Computed values

r²SCAN run on strontium zinc ruthenium oxide (Sr2ZnRuO6) in C2/m, (20-1) surface plane, terminated by a half-occupied layer of Zn, with SrO2 beneath finished: work function Φ = 4.45 eV
LDA run on ScAgAs2, (101) film, about 11 Å thick (on the ordered crystal's own axes), with Cd for the outermost Ag finished: work function Φ = 3.59 eV
r²SCAN run on lanthanum titanium nitride (LaTiN2) in P4/nmm, (102) surface plane finished: work function Φ = 3.52 eV
PBEsol run on vanadium molybdenum arsenide (VMoAs4) in Cm, (010) surface plane, 8.2 Å film finished: work function Φ = 4.67 eV
r²SCAN run on titanium vanadium oxide (TiV7O12) in P1, (100) surface plane, O-terminated, with 2 O and 4 V beneath finished: work function Φ = 4.22 eV
r²SCAN run on ThAl2 in P6/mmm, (11-22) surface finished: work function Φ = 3.83 eV
r²SCAN run on uranium molybdenum carbide (UMoC2) in Pnma, (102) surface plane, U-terminated, with C, U and MoC2 beneath finished: work function Φ = 3.05 eV
r²SCAN run on titanium gallium carbide (Ti8GaC4) in I4/m, (110) surface plane, Ti-terminated, with C, Ti and Ti beneath finished: work function Φ = 2.95 eV
r²SCAN run on (001) intermetallic Ta3PdCu surface in I4mm, Cu-terminated, with Ta beneath finished: work function Φ = 4.74 eV
r²SCAN run on barium nickel germanide (BaNi2Ge2) in I4/mmm, (101) surface plane, terminated by a half-occupied layer of Ba, with Ni beneath finished: work function Φ = 2.53 eV
r²SCAN run on (114) intermetallic TcZnSn4 surface in I4/mcm finished: work function Φ = 4.27 eV
r²SCAN run on (210) intermetallic Li2PtGa surface in F-43m finished: work function Φ = 3.45 eV
r²SCAN run on yttrium scandium nickel telluride (Y3Sc3NiTe2) in P-62m, (11-20) surface plane, Sc-terminated, with 2 Y beneath finished: work function Φ = 3.43 eV
vdW-DF3-opt1 run on (11-20) ordered In0.75Al0.25N surface in R-3m, 8.0 Å film finished: work function Φ = 4.69 eV
BEEF-vdW run on TiW in Cmme, (110) surface, 6.4 Å film finished: work function Φ = 3.99 eV
r²SCAN run on (10-12) BHf5Si3 surface in P63/mcm finished: work function Φ = 3.97 eV
r²SCAN run on Eu8In3 in P-1, (001) surface, ending in half a plane of Eu over 3 Eu finished: work function Φ = 2.55 eV
r²SCAN run on scandium titanium nitride (Sc2TiN3) in C2/m, (131) surface plane finished: work function Φ = 2.40 eV
r²SCAN run on yttrium iron silicide (YFe6Si6) in P6/mmm, (10-11) surface plane, 7.4 Å film finished: work function Φ = 4.65 eV
LDA run on H2P2ZrO6, F substituting for O in a sheet, 1 in 18 (remark: doubtful) finished: work function Φ = 2.20 eV
r²SCAN run on (10-11) intermetallic MoAl5 surface in P321, terminated by Al (out of 7 Al), with a half-occupied layer of Al, Al (out of Mo2Al3), Al (out of 6 Al), a half-occupied layer of Al, Al (out of MoAl2), Mo (out of MoAl), 3 Al (out of 5 Al), Al, Al (out of MoAl2), Mo (out of MoAl), a half-occupied layer of Al, 4 Al (out of 6 Al), Al, Mo2Al2 (out of Mo2Al3), a half-occupied layer of Al, 4 Al (out of 7 Al) and 2 Al beneath finished: work function Φ = 4.22 eV
r²SCAN run on (10-10) intermetallic Zr8Tc surface in R32 finished: work function Φ = 4.08 eV
r²SCAN run on (010) intermetallic EuAuIn4 surface in Cmcm, terminated by 2 In, with In beneath finished: work function Φ = 4.13 eV
HSEsol run on (100) intermetallic MnFeCoNi surface in I-4m2, 5.2 Å film finished: work function Φ = 4.36 eV
r²SCAN run on vanadium aluminum germanide (V2Al5Ge5) in Cmcm, (001) surface plane, Al-terminated, with Ge beneath finished: work function Φ = 4.72 eV
HSE12+SOC run on ZrPdGe in Pnma, (001) surface, 11.5 Å film finished: work function Φ = 3.52 eV
r²SCAN run on (100) intermetallic CaCr2Al10 surface in P4/nmm, terminated by a half-occupied layer of Al, with 4 Al, CrAl, CrAl, 4 Al, 4 Al, Ca2Cr2Al2, 4 Al, 4 Al, CrAl, CrAl, 4 Al, 4 Al and Ca2Cr2Al2 beneath finished: work function Φ = 4.18 eV
r²SCAN run on (02-21) gamma2-Al8Mn5 surface, Mn-terminated, with Al (out of 3 Al) and 2 Mn beneath finished: work function Φ = 4.13 eV
r²SCAN run on YbNi2B2C (ytterbium nickel borocarbide) in I4/mmm, (101) surface plane, Ni-terminated, with B beneath finished: work function Φ = 4.85 eV
r²SCAN run on lutetium nickel silicide (LuNi2Si2) in I4/mmm, (101) surface plane, Lu-terminated, with Ni beneath finished: work function Φ = 2.73 eV
r²SCAN run on D022 TaPd3 in I4/mmm, (101) surface, ending in half a plane of Pd over Pd and Ta finished: work function Φ = 4.54 eV
r²SCAN run on (0001) intermetallic HoAgSn surface in P63mc, terminated by a half-occupied layer of Ho, with Sn beneath finished: work function Φ = 2.84 eV